Simulation summary

BeHPO₄·5H₂O (P1)
functional: r²SCAN+rVV10
energy of formation: -1.46 eV per atom